Cs2VBr4 [I4/mmm, tetragonal]
functional: r2SCAN+U+rVV10
nearest neighbours (V–Br): 2.66 Å
nearest neighbours (Cs–Br): 3.59 Å